First-principles data

* MnCo2 (P-3m1): DFT (r2SCAN) vibrational entropy (50 K) 3.3 J/(mol K), vibrational entropy (100 K) 18.6 J/(mol K), vibrational entropy (200 K) 53.7 J/(mol K), vibrational entropy (298 K) 79.5 J/(mol K), vibrational entropy (600 K) 129.3 J/(mol K), vibrational entropy (1000 K) 167.1 J/(mol K)
* SrZn2Al (Pnma): DFT (r2SCAN) energy above hull 41 meV/atom, cohesive energy 2.34 eV/atom, states at Fermi level 0.38 per eV per atom, unenhanced Sommerfeld coefficient 3.56 mJ/(mol K²), density 4.57 g/cm³
* orthorhombic Ba3Pd2Bi7 (Cmmm, #65): r2SCAN+rVV10 energy above hull 42 meV/atom, cohesive energy 3.46 eV/atom, states at Fermi level 0.57 per eV per atom, unenhanced Sommerfeld coefficient 16.2 mJ/(mol K²), density 9.15 g/cm³, formation energy with spin-orbit coupling -0.672 eV/atom
* BaMnIrP2 (I-4m2): DFT (r2SCAN) energy above hull 70 meV/atom, cohesive energy 4.79 eV/atom, states at Fermi level 0.29 per eV per atom, unenhanced Sommerfeld coefficient 3.40 mJ/(mol K²), density 7.43 g/cm³, formation energy with spin-orbit coupling -0.954 eV/atom
* orthorhombic Y2Ni5Pt5 (Pmmm, #47): DFT (r2SCAN) energy above hull 53 meV/atom, cohesive energy 5.60 eV/atom, states at Fermi level 0.66 per eV per atom, unenhanced Sommerfeld coefficient 18.7 mJ/(mol K²), density 12.7 g/cm³, formation energy with spin-orbit coupling -0.589 eV/atom
* orthorhombic PdSe2: r2SCAN+rVV10 isochoric heat capacity (50 K) 24.6 J/(mol K), isochoric heat capacity (100 K) 48.9 J/(mol K), isochoric heat capacity (200 K) 66.0 J/(mol K), isochoric heat capacity (298 K) 70.5 J/(mol K), isochoric heat capacity (600 K) 73.8 J/(mol K), isochoric heat capacity (1000 K) 74.4 J/(mol K)
* Na4Sr(CN2)3 (Im-3m): r2SCAN, harmonic, at constant volume harmonic heat capacity at 298 K by r2SCAN 260 J/(mol K)
* orthorhombic La2MgAl2 (Cmmm, #65): DFT (r2SCAN) energy above hull 64 meV/atom, cohesive energy 3.68 eV/atom, states at Fermi level 1.09 per eV per atom, unenhanced Sommerfeld coefficient 12.85 mJ/(mol K²), density 4.25 g/cm³